{"formula": "CsPtS2", "sg": "Cmcm", "xc": "r²SCAN+rVV10", "field gradient Vzz (Cs) [×10²¹ V/m²]": -5.43, "field gradient's asymmetry (Cs)": 0.20, "quadrupole coupling size (Cs) [MHz]": 0.450, "highest NQR line (Cs) [MHz]": 0.096, "field gradient Vzz (S) [×10²¹ V/m²]": 3.81, "field gradient's asymmetry (S)": 0.02}
{"formula": "GdPdBi", "sg": "F-43m", "xc": "r²SCAN+rVV10", "sizes of spin moments (with spin-orbit coupling, Gd) [μB]": 7.04}
{"formula": "Cr2GaN", "sg": "P63/mmc", "xc": "r²SCAN", "plasma frequency [eV]": 1.97, "rms Fermi velocity [×10⁵ m/s]": 1.91, "resistivity times mean free path [×10⁻¹⁶ Ω m²]": 28.3, "lowest plasma frequency [eV]": 1.96, "highest plasma frequency [eV]": 1.98, "resistivity times mean free path along best axis [×10⁻¹⁶ Ω m²]": 27.7}
{"formula": "RbMgAsCl6", "sg": "P312", "xc": "r²SCAN+rVV10", "field gradient Vzz (Rb) [×10²¹ V/m²]": -3.17, "field gradient's asymmetry (Rb)": 0.00, "quadrupole coupling size (Rb) [MHz]": 10.2, "highest NQR line (Rb) [MHz]": 5.12, "field gradient Vzz (Mg) [×10²¹ V/m²]": 0.041, "field gradient's asymmetry (Mg)": 0.00}
{"formula": "Sc2AsS", "sg": "R-3m", "xc": "r²SCAN", "highest phonon energy [meV]": 37}
{"formula": "Ti4PtCu", "sg": "P4/mmm", "xc": "PBEsol", "lowest optical phonon at the zone centre (negative if imaginary) [cm⁻¹]": 94.60}
{"formula": "TbPdGa2", "sg": "Cmcm", "xc": "r²SCAN", "shear modulus [GPa]": 54.2, "Young's modulus [GPa]": 139, "Poisson ratio": 0.28, "density [g/cm³]": 9.16, "hydrostatic bulk modulus [GPa]": 107, "universal anisotropy index": 0.43}
{"formula": "PtTe2F", "sg": "C2/m", "xc": "r²SCAN with spin–orbit coupling", "valence spin splitting [meV]": 0.00, "valence spin splitting coefficient α [eV Å]": 0.00, "conduction spin splitting [meV]": 0.00, "conduction spin splitting coefficient α [eV Å]": 0.00}
{"formula": "Mg5Ni6Al", "sg": "Immm", "xc": "EAM (force field)", "volume [Å³ per atom]": 16.7}
{"formula": "LiNi2", "sg": "Pnma", "case": "fixed MgNi2 cell", "xc": "r²SCAN", "bulk modulus [GPa]": 53}
{"formula": "LuZrTi2P2", "sg": "I4mm", "case": "(001) plane strained biaxially by +1.5%, remaining dimensions unchanged", "xc": "PBEsol", "lowest optical phonon at the zone centre (negative if imaginary) [cm⁻¹]": 122.6}
{"formula": "BaMg2Ge2", "sg": "I4/mmm", "case": "(100) surface, 9.2 Å film", "xc": "LDA", "remark": "doubtful: it includes the strain energy of another functional's geometry", "surface energy [J/m²]": 1.02}
{"formula": "ZnO2", "sg": "Pa-3", "xc": "MS2", "calculated smallest direct gap [eV]": 2.882}
{"formula": "Ba2Ca2ZnCdS6", "sg": "Amm2", "xc": "r²SCAN", "mean electronic relative permittivity": 4.843, "long-wavelength refractive index (mean over directions)": 2.201}
{"formula": "ScZrPt4Si2", "sg": "Amm2", "xc": "r²SCAN", "resistivity times mean free path along worst axis [×10⁻¹⁶ Ω m²]": 43.8}
{"formula": "Y6AsS5", "sg": "C2/m", "xc": "r²SCAN", "formation energy [eV per atom]": -2.20}
{"formula": "tricalcium tungstate", "sg": "R-3", "case": "substitutional C impurity at the O site, 18f site at (0.03, 0.19, 0.4)", "xc": "r²SCAN with HSE06 band edges", "remark": "further charges may be stable", "transition level above valence band (-1/-2) [eV]": 3.44, "transition level below conduction band (-1/-2) [eV]": 1.44}
{"formula": "Y(CN2)F", "sg": "P21/m", "case": "S on F's site", "xc": "r²SCAN with HSE06 band edges", "remark": "further charges may be stable", "emission width at 300 K (electron capture at charge 0) [eV]": 0.74}
{"formula": "In2SiS3", "sg": "P-1", "xc": "r²SCAN+rVV10", "shear modulus [GPa]": 10.0, "Young's modulus [GPa]": 25.4, "Poisson ratio": 0.27, "density [g/cm³]": 3.91, "hydrostatic bulk modulus [GPa]": 17.8, "universal anisotropy index": 1.2}
{"formula": "CaNiAl4", "sg": "Pmma", "xc": "r²SCAN", "nearest neighbours (Ni–Al) [Å]": 2.29, "nearest neighbours (Ca–Ni) [Å]": 2.92}
{"formula": "CaAlTeO6", "sg": "P-31c", "xc": "r²SCAN", "bulk modulus [GPa]": 112}
{"formula": "BiAlV2O8", "sg": "P-3m1", "xc": "r²SCAN", "energy above hull [meV/atom]": 74, "cohesive energy [eV/atom]": 5.57, "density [g/cm³]": 4.85, "formation energy with spin-orbit coupling [eV/atom]": -2.367}
{"formula": "ZnIn2Te3Se", "sg": "P1", "case": "Al on Zn's site", "xc": "r²SCAN+rVV10 with HSE06 band edges", "remark": "further charges may be stable", "transition level above valence band (+1/0) [eV]": 1.63, "transition level below conduction band (+1/0) [eV]": 0.02}
{"formula": "Ba24RhSn7O40", "sg": "I-4", "xc": "r²SCAN", "formation energy [eV per atom]": -2.49}